## MnSnS₄ (space group P2/m, no. 10)
r²SCAN+rVV10 shifted to the HSE06 gap results
static index of refraction (electronic only): 3.20
ion-clamped dielectric constant: 10.3
RI at 589 nm: 3.79
optical anisotropy Δn in the long-wavelength limit: 0.539
birefringence at a wavelength of 589 nm: 0.765
direct-transition absorption onset at α = 1 × 10⁴ cm⁻¹: 1.45 eV

## Rb₂PuTa₃O₁₂ (space group R3̄m, no. 166)
r²SCAN shifted to the HSE06 gap results
static index of refraction (electronic only): 2.14
ion-clamped dielectric constant: 4.56
RI at 589 nm: 2.28
optical anisotropy Δn in the long-wavelength limit: 0.008
birefringence at a wavelength of 589 nm: 0.033
direct-transition absorption onset at α = 1 × 10⁴ cm⁻¹: 2.69 eV

## Ba₂GdNpO₆ (space group Fm3̄m, no. 225)
r²SCAN shifted to the HSE06 gap results
static index of refraction (electronic only): 1.98
ion-clamped dielectric constant: 3.93
RI at 589 nm: 2.02
Abbe number: 35
direct-transition absorption onset at α = 1 × 10⁴ cm⁻¹: 3.53 eV
computed offset of the absorption onset above the band gap: 0.48 eV

## C19H15N3OS (space group P21)
r²SCAN+rVV10 shifted to the HSE06 gap results
static index of refraction (electronic only): 1.85
ion-clamped dielectric constant: 3.44
RI at 589 nm: 1.94
optical anisotropy Δn in the long-wavelength limit: 0.242
birefringence at a wavelength of 589 nm: 0.342
Abbe number: 11

## BiIn2Se4I (space group Pnma)
r²SCAN shifted to the HSE06 gap + SOC results
static index of refraction (electronic only): 2.97
ion-clamped dielectric constant: 8.84
RI at 589 nm: 3.58
optical anisotropy Δn in the long-wavelength limit: 0.202
birefringence at a wavelength of 589 nm: 0.540
direct-transition absorption onset at α = 1 × 10⁴ cm⁻¹: 1.82 eV

## C₁₅H₈F₅NO₃ (space group P2₁, no. 4)
r²SCAN+rVV10 shifted to the HSE06 gap results
static index of refraction (electronic only): 1.72
ion-clamped dielectric constant: 2.95
RI at 589 nm: 1.76
optical anisotropy Δn in the long-wavelength limit: 0.332
birefringence at a wavelength of 589 nm: 0.382
Abbe number: 21

## NaLiPuCl₅ (space group C2/c, no. 15)
r²SCAN+rVV10 shifted to the HSE06 gap results
static index of refraction (electronic only): 1.63
ion-clamped dielectric constant: 2.67
RI at 589 nm: 1.65
optical anisotropy Δn in the long-wavelength limit: 0.014
birefringence at a wavelength of 589 nm: 0.011
Abbe number: 44

## Ra(OH)Cl (space group Pnma, no. 62)
r²SCAN shifted to the HSE06 gap results
static index of refraction (electronic only): 1.76
ion-clamped dielectric constant: 3.10
RI at 589 nm: 1.78
optical anisotropy Δn in the long-wavelength limit: 0.006
birefringence at a wavelength of 589 nm: 0.006
Abbe number: 52

## Yb2O3 (space group Ia-3)
r²SCAN shifted to the HSE06 gap results
static index of refraction (electronic only): 1.87
ion-clamped dielectric constant: 3.48
RI at 589 nm: 1.89
Abbe number: 45
direct-transition absorption onset at α = 1 × 10⁴ cm⁻¹: 4.64 eV
computed offset of the absorption onset above the band gap: 0.03 eV
measured: refractive index = 1.9468 (cubic, at 589 nm); Yb2O3 (Ia-3): electronic permittivity = 3.62 (optical region, evaporated thin film)

## C₆H₁₈N₄O₆ (space group P2₁/c, no. 14)
r²SCAN+rVV10 shifted to the HSE06 gap results
static index of refraction (electronic only): 1.57
ion-clamped dielectric constant: 2.48
RI at 589 nm: 1.59
optical anisotropy Δn in the long-wavelength limit: 0.090
birefringence at a wavelength of 589 nm: 0.096
Abbe number: 56

## BiMnCl₆ (space group C2, no. 5)
r²SCAN+U+rVV10 shifted to the HSE06 gap results
static index of refraction (electronic only): 2.07
ion-clamped dielectric constant: 4.29
RI at 589 nm: 2.04
optical anisotropy Δn in the long-wavelength limit: 0.159
birefringence at a wavelength of 589 nm: 0.312
direct-transition absorption onset at α = 1 × 10⁴ cm⁻¹: 1.72 eV

## TlAgSeO₄ (space group I4̄, no. 82)
r²SCAN shifted to the HSE06 gap results
static index of refraction (electronic only): 1.92
ion-clamped dielectric constant: 3.69
RI at 589 nm: 1.98
optical anisotropy Δn in the long-wavelength limit: 0.072
birefringence at a wavelength of 589 nm: 0.087
Abbe number: 21